Calculations on Pt12Al3Sb [P4/mmm, No. 123] with r2SCAN meta-GGA yield a bare plasma frequency ωpl of 2.34 eV, a root-mean-square Fermi velocity of 2.73 ×10⁵ m/s, a ρλ of 26.8 ×10⁻¹⁶ Ω m², a minimum plasma energy ħω_p of 1.26 eV, a largest principal value of ωp of 2.73 eV and a ρ × λ (best axis) of 20.4 ×10⁻¹⁶ Ω m².

Calculations on HgUO4 [Cmmm, No. 65] with HSE06 hybrid DFT yield a calculated smallest direct band-gap energy Eg,dir of 3.81 eV.

With r2SCAN meta-GGA, we obtain for amorphous Si66Ca22Y12 oxide (remark: a learned potential made the glass) a static relative permittivity εr of 6.916.

With r2SCAN meta-GGA, we obtain for YPd7Zn5 [Imm2, No. 44] a reflectance at 450 nm of 53 %, a reflectance at 550 nm of 57 %, a reflectance at 633 nm of 58 % and a reflectance at 650 nm of 59 %.

With r2SCAN+rVV10, we obtain for SrAg2(CO3)2 [P-3] (remark: elastically unstable) an elastic modulus c15 of -1.1 GPa.

Calculations on Sc5HfPd4 [P4/mmm, No. 123] with r2SCAN meta-GGA yield a density of states at the Fermi energy including spin-orbit interaction of 0.71 per eV per atom.

Calculations on K2CdGeS4 [C2, No. 5] (at the lattice parameters of K2CdSnS4) with HSE06 hybrid DFT yield a lowest zone-center optical phonon frequency (negative if imaginary) of 59.28 1/cm.

Calculations on CdZrCl6 [P-31m, No. 162] with HSE06 hybrid DFT yield a calculated smallest direct band-gap energy Eg,dir of 4.56 eV and a calculated band gap with SOC of 4.55 eV.

Calculations on KPb2UBr8 [P2/m, No. 10] with HSE06 hybrid DFT yield a calculated smallest direct band-gap energy Eg,dir of 2.21 eV.

Calculations on Ni2InF8 [C2/m, No. 12] (at the lattice parameters of Pd2InF8) with rVV10 (remark: doubtful; without LO-TO splitting) yield a highest Γ-point phonon frequency of 532 1/cm.

With r2SCAN meta-GGA, we obtain for MnFe6Ge6 [P6/mmm, No. 191] an average Bader charge of Mn of 0.84 e, an average Bader charge of Fe of 0.14 e and an average Bader charge of Ge of -0.28 e.

Calculations on C12H14N4NiO6 [P-1, No. 2] with r2SCAN+rVV10 shifted to the HSE06 gap yield a n(0) of 1.72, an electronic dielectric constant of 2.97, a real part of the complex refractive index at 589 nm of 1.76, a birefringence in the long-wavelength limit of 0.383, a Δn(589 nm) of 0.421 and an Abbe's number of 27.

Calculations on Mn5Ge2 [Ibam, No. 72] with r2SCAN meta-GGA yield an E_f of -0.17 eV per atom.

Calculations on spinel CuCo2Se4 [Fd-3m, No. 227] with r2SCAN meta-GGA yield a crystal density of 6.70 g/cm³, a decomposition energy (negative if stable) of -26 meV per atom, a cohesive energy (E_coh) of 3.71 eV per atom and a density of states at the Fermi energy of 0.48 per eV per atom.

Calculations on InGa2Al3As6 [P3m1, No. 156] with AK13 yield a calculated lowest direct band-gap energy E_dir of 1.448 eV.

Calculations on CuBr2 (copper(II) bromide) [C2/m, No. 12] with r2SCAN+rVV10 yield an energy above the convex hull of 26 meV per atom, a cohesive energy (E_coh) of 2.76 eV per atom and a crystal density of 4.82 g/cm³. Experiment gives CuBr2 (phase not stated) a density of 4.71 g/cm³ (monoclinic crystals).

With r2SCAN + SOC, we obtain for positive charge carriers (holes) in Ca4Ta6O19 [I23, No. 197] a largest ratio of power factor to scattering time at room temperature of 11 ×10¹⁰ W/(m K² s), a largest ratio of power factor to scattering time at 600 K of 14 ×10¹⁰ W/(m K² s) and a largest ratio of power factor to scattering time at 900 K of 14 ×10¹⁰ W/(m K² s).

Calculations on Sr6PdPt [Amm2] with r2SCAN+rVV10 yield an electronic DOS at the Fermi energy of 0.44 per eV per atom.

With r2SCAN with HSE06 band edges, we obtain for platinum on the calcium site (Pt_Ca) in Ca2PtSnO6 [P21/c, No. 14] (defect formation energy minimized over growth conditions) (remark: further charges may be stable) a formation energy at the VBM for charge state +2 of 0.14 eV, a formation energy at the VBM for charge state +1 of 1.21 eV and a formation energy at the VBM for charge state 0 of 2.69 eV.

Calculations on MgRhPdSb [F-43m] with r2SCAN meta-GGA yield an unscreened intraband plasma energy of 5.65 eV, an energy of the lowest-lying plasmon of 17.27 eV, a total solar absorptance of an opaque surface of 44 %, a T_lum (film thickness 10 nm) of 40 % and an absorptive part ε2 of the interband dielectric function averaged from 800 to 2500 nm of 15.

Calculations on Zr4Cu2C [Fd-3m, No. 227] with r2SCAN meta-GGA yield an ε2 at 0.5 eV excluding the intraband (Drude) term of 78, an ε2 at 0.75 eV excluding the intraband (Drude) term of 49, an ε2 at 1 eV excluding the intraband (Drude) term of 32, an ε2 at 1.25 eV excluding the intraband (Drude) term of 26, an ε2 at 1.5 eV excluding the intraband (Drude) term of 21 and an ε2 at 2 eV excluding the intraband (Drude) term of 18.

With r2SCAN meta-GGA, we obtain for ThAsS [P4/nmm] a reflectance at 450 nm of 30 %, a reflectance at 550 nm of 30 %, a reflectance at 633 nm of 42 % and a reflectance at 650 nm of 45 %.

Calculations on YRhPtSi2 [I-4m2, No. 119] with r2SCAN meta-GGA yield an EFG asymmetry parameter η at the Y site of 0.00, an EFG Vzz (Rh) of -2.20 ×10²¹ V/m² and an EFG asymmetry parameter η at the Rh site of 0.00.

With r2SCAN with HSE06 band edges, we obtain for a calcium-site vacancy (V_Ca) in ordered Sr0.75Ca0.25O [Cmmm, No. 65] a double acceptor level (1−/2−) above Ev of 1.46 eV and a double acceptor level (1−/2−) below Ec of 3.36 eV.

Calculations on bromine at the astatine position (Br_At) (2-fold site) in a sheet of LaAt3 (1/24 substitution) with DFT-LDA yield an IP of 5.84 eV.

Calculations on KHg2GaSe4 [I-4] with HSE06 hybrid DFT yield a calculated electronic band gap of 0.83 eV.

With HSE06 hybrid DFT, we obtain for Zn substituting for In in InAuZrTe3 [P-1] (1 in 6) (remark: doubtful: it includes the strain energy of another functional's geometry) a substitutional energy of 0.93 eV.

Calculations on Ca7Ag3N2 [Cmmm, No. 65] with r2SCAN meta-GGA yield an electronic DOS at the Fermi energy of 0.57 per eV per atom.

With HSE06 hybrid DFT, we obtain for NiPd2F6 [P42/mnm, No. 136] an average altermagnetic spin splitting (HSE06) of 0.044 eV.

Calculations on SrPt2Sn2 [P4/nmm, No. 129] with r2SCAN meta-GGA yield a density of states at the Fermi energy including spin-orbit interaction of 0.43 per eV per atom.

Calculations on Ag2SnTe3 [Imm2, No. 44] with r2SCAN+rVV10 yield a calculated band gap with SOC of 0.00 eV. As measured, Ag2SnTe3 (phase not stated) has a band gap of 0.08 eV (electrical).

With r2SCAN+rVV10, we obtain for FrYbTe2 [R-3m, No. 166] a net spin moment of 0.00 μB/atom.